First-principles data

compound  symmetry  theory  result
anti-K2NiF4-type Sr4Sb2O  -  r2SCAN0  unit cell volume (14 atoms) 425.5 Å³
Cd2OBr2  P-3m1  r2SCAN+rVV10  unit cell volume (Z = 1) 105.8 Å³; volume per atom 21.16 Å³
Sr19In2Sn19O40  C2  HSE06+D3  unit cell volume (Z = 2) 3155 Å³
Cs3PO2S2  Imm2, No. 44  PBEsol  unit cell volume 472.4 Å³; number of atoms in the cell 16